N12 run on TaVGe (Imma) finished: unit-cell volume (12 atoms) = 176.1 Å³, volume per atom = 14.67 Å³
HSE06 run on KCdI3 (C2/c) finished: unit-cell volume = 1953 Å³, number of formula units Z = 8
SevenNet-0 (machine-learned potential) run on cubic spinel Mn3O4 (Fd-3m) finished: unit-cell volume (56 atoms) = 664.0 Å³, volume per atom = 11.86 Å³
BEEF-vdW run on SrLaCo (Cmcm) finished: unit-cell volume (12 atoms) = 393.7 Å³
vdW-DF2 run on (H3PO)(PI3) (P1) finished: unit-cell volume (9 atoms) = 236.8 Å³
r2SCAN run on Cs2AgVS4 (Fddd) finished: unit-cell volume = 2025 Å³, number of formula units Z = 8
r2SCAN run on TcTe2O6 (Pmmn) finished: unit-cell volume (18 atoms) = 248.8 Å³
PBEsol run on Ga2NAs (R3m) finished: unit-cell volume (hexagonal axes, Z = 3) = 199.7 Å³
r2SCAN+rVV10 run on AgBi15Ge16Te48 (C2) finished: unit-cell volume = 5381 Å³, number of formula units Z = 2
r2SCAN run on Y4SbTe3 (Pm-3m) finished: unit-cell volume = 235.2 Å³, number of atoms in the cell = 8, volume per atom = 29.40 Å³
SevenNet-0 (machine-learned potential) run on LaMn2GeSi (I4mm) finished: unit-cell volume = 176.8 Å³, number of formula units Z = 2
PET-OMAD-S (machine-learned potential) run on In3NAs2 (I-4m2) finished: unit-cell volume (12 atoms) = 280.0 Å³
r2SCAN run on PbCuScSeS2 (Cmcm) finished: unit-cell volume = 507.6 Å³, number of formula units Z = 4
r2SCAN+rVV10 run on TlGaSn2Se6 (P1) finished: unit-cell volume = 292.3 Å³, number of atoms in the cell = 10
r2SCAN+rVV10 run on Ca2AuTe (Cmcm) finished: unit-cell volume (Z = 4) = 458.6 Å³
r2SCAN run on Eu5Pd2 (C2/c) finished: unit-cell volume (Z = 4) = 887.6 Å³, volume per atom = 31.70 Å³
r2SCAN+rVV10 run on orthorhombic CsPbBr3 finished: unit-cell volume (20 atoms) = 782.6 Å³
PET-MAD-S 1.6 (machine-learned potential) run on NbMoW (P-3m1) finished: unit-cell volume = 99.16 Å³, number of formula units Z = 2
PBEsol run on Na4MgAu (I422) finished: unit-cell volume (Z = 2) = 332.0 Å³, volume per atom = 27.67 Å³
HSE06 run on MgIrAgAl (F-43m) finished: unit-cell volume (Z = 4) = 243.2 Å³, volume per atom = 15.20 Å³
rev-vdW-DF2 run on SnSTe (Aem2) finished: unit-cell volume (12 atoms) = 326.7 Å³
PBEsol run on YFeC2 (Amm2) finished: unit-cell volume = 94.37 Å³, number of atoms in the cell = 8
r2SCAN+rVV10+SOC run on IrZnCuGa (F-43m) finished: unit-cell volume = 212.4 Å³, number of formula units Z = 4
r2SCAN run on CuAl3PN5 (C2221) finished: unit-cell volume = 400.8 Å³, number of formula units Z = 4
r2SCAN run on RuRh3 (Pmmm) finished: unit-cell volume (Z = 1) = 54.61 Å³
r2SCAN+rVV10 run on Sr2NF (R-3m) finished: unit-cell volume (hexagonal axes, Z = 3) = 222.4 Å³
r2SCAN+rVV10 run on Na2YAcSe4 (P2/m) finished: unit-cell volume = 221.0 Å³, number of atoms in the cell = 8
PET-OMat-S (machine-learned potential) run on VSi (Amm2) finished: unit-cell volume = 52.69 Å³, number of atoms in the cell = 4, volume per atom = 13.17 Å³
PET-OMAD-S (machine-learned potential) run on HfRuPtSi2 (I-4m2) finished: unit-cell volume (10 atoms) = 152.3 Å³
PW91 run on K10N3Cl (P-6m2) finished: unit-cell volume (14 atoms) = 501.8 Å³
r2SCAN+U run on LaCrO4 (I41/amd) finished: unit-cell volume (Z = 4) = 359.8 Å³
MACE-MPA-0 (machine-learned potential) run on TaNbCr3Mn (R3m) finished: unit-cell volume (hexagonal axes, 18 atoms) = 246.9 Å³